CaScMo₂O₈ in I4̄, #82; r2SCAN+U; average Bader charge of Ca: 1.63 e; average Bader charge of Sc: 2.18 e; average Bader charge of Mo: 2.70 e; average Bader charge of O: -1.15 e
Ti₄N in Pm3̄m, #221; r2SCAN; average Bader charge of Ti: 0.52 e; average Bader charge of N: -2.09 e
RbAc5Te8 in I-4; r2SCAN+rVV10; average Bader charge of Rb: 0.74 e; average Bader charge of Ac: 1.90 e; average Bader charge of Te: -1.28 e
Rb₂Na(O₂)₄ in C2/m, #12; r2SCAN; average Bader charge of Rb: 0.91 e; average Bader charge of Na: 0.90 e; average Bader charge of O: -0.34 e
Rb₂Gd₄Cu₄S₉ in C2/m, #12; r2SCAN; average Bader charge of Rb: 0.82 e; average Bader charge of Gd: 1.89 e; average Bader charge of Cu: 0.46 e; average Bader charge of S: -1.23 e
Ca₂Pt₃Sn₅ in Cmc2₁, #36; r2SCAN; average Bader charge of Ca: 1.39 e; average Bader charge of Pt: -1.47 e; average Bader charge of Sn: 0.32 e
CaBiRuO₆ in P3̄1c, #163; r2SCAN; average Bader charge of Ca: 1.67 e; average Bader charge of Bi: 2.53 e; average Bader charge of Ru: 2.16 e; average Bader charge of O: -1.06 e
Mg₂Rh₂Zn₃ in C2/m, #12; r2SCAN; average Bader charge of Mg: 1.55 e; average Bader charge of Rh: -1.57 e; average Bader charge of Zn: 0.01 e
CaLa₂Ir in R3̄m, #166; r2SCAN; average Bader charge of Ca: -0.05 e; average Bader charge of La: 1.01 e; average Bader charge of Ir: -1.98 e
Cs₄Pu₃O₁₀ in P1̄, #2; r2SCAN+U; average Bader charge of Cs: 0.84 e; average Bader charge of Pu: 2.58 e; average Bader charge of O: -1.11 e
Hf3Mn8Al in P3m1; r2SCAN; average Bader charge of Hf: 1.19 e; average Bader charge of Mn: -0.49 e; average Bader charge of Al: 0.35 e
ScHf₃P₄ in P2/c, #13; r2SCAN; average Bader charge of Sc: 1.64 e; average Bader charge of Hf: 1.83 e; average Bader charge of P: -1.78 e
WPt₂Zn in P4/mmm, #123; r2SCAN; average Bader charge of W: 0.97 e; average Bader charge of Pt: -0.76 e; average Bader charge of Zn: 0.55 e
ordered Hf₀.₂₅Ti₀.₇₅Pd₃ in P4/mmm, #123; r2SCAN; average Bader charge of Hf: 1.84 e; average Bader charge of Ti: 1.58 e; average Bader charge of Pd: -0.55 e
Y5Ir3 in P63/mcm; r2SCAN; average Bader charge of Y: 1.52 e; average Bader charge of Ir: -2.53 e
YPd₁₂Bi₃ in P4/mmm, #123; r2SCAN; average Bader charge of Y: 1.75 e; average Bader charge of Pd: -0.31 e; average Bader charge of Bi: 0.66 e
La₂Mg₅Ag₅ in Pmmm, #47; r2SCAN; average Bader charge of La: 1.35 e; average Bader charge of Mg: 1.20 e; average Bader charge of Ag: -1.74 e
LiLuF4 in I41/a; r2SCAN; average Bader charge of Li: 0.92 e; average Bader charge of Lu: 2.38 e; average Bader charge of F: -0.82 e
RbYbI₃ in Pnma, #62; r2SCAN+rVV10; average Bader charge of Rb: 0.83 e; average Bader charge of Yb: 1.48 e; average Bader charge of I: -0.77 e
W3Se4S2 in P-6m2; r2SCAN+rVV10; average Bader charge of W: 1.26 e; average Bader charge of Se: -0.57 e; average Bader charge of S: -0.75 e
Zr₆NiSn₂H₁₀ in P6̄2c, #190; r2SCAN; average Bader charge of Zr: 1.49 e; average Bader charge of Ni: -0.23 e; average Bader charge of Sn: -1.19 e; average Bader charge of H: -0.63 e
TiPd₁₂Au₃ in P4/mmm, #123; r2SCAN; average Bader charge of Ti: 1.62 e; average Bader charge of Pd: -0.09 e; average Bader charge of Au: -0.17 e
Rb₂OsO₂Cl₄ in I4/mmm, #139; r2SCAN+rVV10; average Bader charge of Rb: 0.88 e; average Bader charge of Os: 2.13 e; average Bader charge of O: -0.81 e; average Bader charge of Cl: -0.57 e
ScCoNiSi₂ in I4̄m2, #119; r2SCAN; average Bader charge of Sc: 1.63 e; average Bader charge of Co: -0.60 e; average Bader charge of Ni: -0.68 e; average Bader charge of Si: -0.17 e